First-principles data

Compound; Symmetry; System; Theory; Remark; Surface energy γ [J m⁻²]
MnFeSi; P-62m; (10-10) facet, 5.5 Å thick; PET-OMat-S (machine-learned potential); -; 2.30
MgPd2Sn; Fm-3m; (111) facet; r²SCAN; -; 1.22
TiBi2; Fddd; (100) facet, 4.3 Å thick; HSE06; doubtful: it includes the strain energy of another functional's geometry; 0.77
HgZn3STe3; Amm2; (010) surface, 21.2 Å film; mBEEF; doubtful: it includes the strain energy of another functional's geometry; 0.30